At the hybrid DFT (HSE06) level, cubic CuZnP (F4̄3m, #216) shows a calculated band gap Eg of 0.71 eV.
According to hybrid DFT (HSE06), trigonal Ba₃Hf₂SbO₉ (P3m1, #156) has a calculated band gap Eg of 3.21 eV.
At the hybrid DFT (HSE06) level, orthorhombic Ge₂Se₃Cl₂ (Imm2, #44) shows a calculated band gap Eg of 1.96 eV.
According to DFT (PBE), ZrCo3Ni2 (P6/mmm) has a calculated band gap Eg of 0.00 eV.
According to hybrid DFT (HSE06), Hg2AsOF5 (Pm) has a calculated band gap Eg of 3.44 eV.
According to DFT (LDA), the (110) surface of Hg2SSe (Pmc21) (3.7 Å film) has a calculated band gap Eg of 0.97 eV.
At the DFT (r2SCAN) level, B1 tantalum(IV) carbide ((001)-plane biaxial strain: +1%, cell clamped out of plane) shows a calculated band gap Eg of 0.00 eV.
At the hybrid DFT (HSE06) level, rhombohedral Rb₂O₆IBr (R3m, #160) shows a calculated band gap Eg of 4.29 eV.